PBEsol predicts that In$_2$O$_3$ (diindium trioxide) [Pnnm, no. 58] has a cell volume of 177.2 Å³ and a number of atoms in the cell of 10.

PBEsol gives Zr4Ga3Al [Pmm2] a cell volume of 151.8 Å³, a number of atoms in the cell of 8 and a volume per atom of 18.97 Å³.

PBE gives Cs$_2$Sn$_2$Cl$_3$Br$_3$ [P$\bar{4}$m2, no. 115] a cell volume (10 atoms) of 381.7 Å³.

PBEsol predicts that polar orthorhombic zirconium(IV) oxide has a cell volume (Z = 4) of 134.8 Å³.

r²SCAN+rVV10 gives Ca$_2$ZnN$_2$ [I4/mmm, no. 139] a cell volume (10 atoms) of 157.8 Å³.

PBEsol predicts that Ag$_2$HgSiOTe$_2$Se [Cm, no. 8] has a cell volume (Z = 2) of 417.8 Å³.

PBEsol gives SrPb$_2$Te$_3$ [C2/m, no. 12] a cell volume (Z = 2) of 414.0 Å³.

SevenNet-l3i5 (machine-learned potential) predicts that GeTiO$_4$ [P321, no. 150] has a cell volume of 243.5 Å³, a number of atoms in the cell of 12 and a volume per atom of 20.29 Å³.

r²SCAN+rVV10 predicts that ScNb4Te4 [I4/m] has a cell volume of 399.4 Å³ and a number of atoms in the cell of 18.

r²SCAN+rVV10 gives RbAg$_2$Br$_2$Cl [P2$_1$/m, no. 11] a cell volume (Z = 2) of 346.1 Å³.

PBE+U predicts that LiLa$_4$CoO$_8$ [Cmmm, no. 65] has a cell volume of 369.0 Å³, a number of atoms in the cell of 28 and a volume per atom of 13.18 Å³.

HSEsol gives Ag$_8$InGa$_7$Te$_8$S$_8$ [P1, no. 1] a cell volume of 810.9 Å³ and a number of formula units Z of 1.

PBEsol gives BaSrCdAs$_2$ [P3m1, no. 156] a cell volume of 149.3 Å³, a number of atoms in the cell of 5 and a volume per atom of 29.86 Å³.

r²SCAN predicts that Ta$_{12}$RhAuSb$_2$ [Pmm2, no. 25] has a cell volume of 285.5 Å³ and a number of atoms in the cell of 16.

r²SCAN gives ScGaTeO6 [P-31c] a cell volume of 201.1 Å³, a number of atoms in the cell of 18 and a volume per atom of 11.17 Å³.

MACE-MPA-0+D3(BJ) (machine-learned potential) predicts that AsSeCl [P2$_1$/m, no. 11] has a cell volume (Z = 2) of 152.6 Å³.

MS0 gives La$_3$YSc$_4$S$_{12}$ [Pm, no. 6] a cell volume of 454.8 Å³ and a number of formula units Z of 1.

r²SCAN+U predicts that Cr$_2$P$_4$O$_{13}$ (chromium(III) tetraphosphate) [P2$_1$/c, no. 14] has a cell volume (76 atoms) of 906.7 Å³.

PBE predicts that InAlBi2 [Pmmm] has a cell volume (4 atoms) of 114.3 Å³.

r²SCAN predicts that HfAg$_3$ [P4/nmm, no. 129] has a cell volume (Z = 2) of 148.6 Å³.

MS2 gives fluorite-type PtSn2 [Fm-3m] a cell volume of 265.7 Å³, a number of atoms in the cell of 12 and a volume per atom of 22.14 Å³.

PBE gives LaNiBN [P4/nmm, no. 129] a cell volume of 104.9 Å³, a number of formula units Z of 2 and a volume per atom of 13.11 Å³.

r²SCAN gives ThSi2-type uranium disilicide a cell volume of 210.4 Å³, a number of formula units Z of 4 and a volume per atom of 17.53 Å³.

HSE06 predicts that Rb$_2$CdF$_6$ [Fm$\bar{3}$m, no. 225] has a cell volume (36 atoms) of 676.6 Å³.